KBaAu4 (space group P6/mmm), species: O2 by r²SCAN → energy given off on taking up O2 6.80 eV per molecule, mass that the first step takes up as O2 1.2 %
Li4GeO4 (space group Cmcm) by r²SCAN → energy given off on taking up O2 0.00 eV per molecule, energy given off on taking up CO2 1.69 eV per molecule, mass that the first step takes up as O2 0.0 %, mass that the first step takes up as CO2 26.8 %
CdAs2Te4 (space group R-3m) by r²SCAN (remark: the crystal is unstable) → energy given off on taking up O2 4.55 eV per molecule
Tl2SnS3 (space group Pnma) by r²SCAN → energy given off on taking up O2 4.05 eV per molecule, mass that the first step takes up as O2 15.4 %
orthorhombic ZnGeN2 (space group Pna21) by r²SCAN → energy given off on taking up O2 4.99 eV per molecule, mass that the first step takes up as O2 28.9 %
Rb4Ra2SnAs4 (space group Cc) by r²SCAN+rVV10 → energy given off on taking up O2 6.95 eV per molecule, mass that the first step takes up as O2 5.3 %
Cu10Te4S13 (space group I-42m) by r²SCAN (remark: the crystal is unstable) → energy given off on taking up O2 3.59 eV per molecule
CsCd2Se3 (space group C2) by r²SCAN+rVV10 (remark: the crystal is unstable) → energy given off on taking up O2 3.40 eV per molecule